3R-MoSeS by r²SCAN+rVV10 -> percent expansion of the a axis for 1% volume expansion 0.10, Δc/c0 in percent at a ΔV/V0 of 1% 0.80
Ba2Ho(BO3)2Cl (No. 11) by r2SCAN -> percent expansion of the a axis for 1% volume expansion 0.19, percentage b-axis strain at 1% volumetric strain 0.19, Δc/c0 in percent at a ΔV/V0 of 1% 0.58
PrCo2Ge2 (No. 139) by r2SCAN -> percent expansion of the a axis for 1% volume expansion 0.32, Δc/c0 in percent at a ΔV/V0 of 1% 0.37
2H-WS2 (No. 194) by r²SCAN+rVV10 -> percent expansion of the a axis for 1% volume expansion 0.11, Δc/c0 in percent at a ΔV/V0 of 1% 0.79